First-principles data

At the HSE06 hybrid DFT level, the (11-23) facet of huntite-type lanthanum ferroborate (2 O (out of 3 O) termination above B, half a plane of Fe, O, half a plane of O, Fe, half a plane of B, O (out of LaO), half a plane of O and 3 O, from the bulk band edges) shows a CBM depth below vacuum of 4.04 eV. According to r²SCAN+U, the (101) surface of Nd4Ni3O8 (I4/mmm) (ending in half a plane of O over Nd, O, Nd, O and NiO) has a surface formation energy of 1.35 J m-2. According to the study of a defect (r²SCAN+rVV10, against HSE06's band edges, with one trapped carrier's self-interaction removed), a Na_{Mg} center in Mg3Cs2Te4 (Ibam, no. 72) has a formation energy of the defect with the Fermi level at mid-gap, under growth conditions that favour it of -0.15 eV. At the r²SCAN+rVV10 level, AmKCs2Cl6 (Fm-3m, no. 225) shows a K quadrupolar coupling magnitude of 0.189 MHz, a frequency of the uppermost K NQR line of 0.094 MHz, a V_zz(Cl) of 1.81 ×10²¹ V/m², a chlorine electric field gradient (EFG) asymmetry parameter of 0.30, a Cl quadrupolar coupling magnitude of 3.57 MHz and a frequency of the uppermost Cl NQR line of 1.81 MHz. According to r²SCAN+rVV10 with HSE06 band edges, a V_{Se} center in ordered GeTe0.5Se0.5 (Pm, no. 6) (optimal growth conditions for forming the defect) has a defect formation energy of the +2 charge state for E_F at the valence band edge of 2.36 eV, a defect formation energy of the +1 charge state for E_F at the valence band edge of 2.28 eV and a defect formation energy of the 0 charge state for E_F at the valence band edge of 1.97 eV. At the r2SCAN meta-GGA level, Mg4CuIn (C2/c) shows a reflectivity for light of wavelength 450 nm of 81 %, a reflectivity for light of wavelength 550 nm of 81 %, a reflectivity for light of wavelength 633 nm of 80 % and a reflectivity for light of wavelength 650 nm of 79 %. According to r²SCAN+rVV10 with HSE06 band edges, a Bi_{Tl} center in TlBiTe2 (thallium bismuth ditelluride) (R-3m, no. 166) (remark: further charges may be stable) has a transition level ε(2+/1+) measured from the VBM of 0.66 eV, a transition level ε(2+/1+) measured down from the CBM of 0.00 eV, a transition level ε(1+/0) measured from the VBM of 0.67 eV and a transition level ε(1+/0) measured down from the CBM of 0.00 eV. At the r²SCAN with HSE06 band edges level, a K_{Ba} center in rhombohedral BiBa2SbO6 (optimal growth conditions for forming the defect) shows a defect formation energy of the 0 charge state for E_F at the valence band edge of 0.85 eV and a defect formation energy of the -1 charge state for E_F at the valence band edge of 0.86 eV.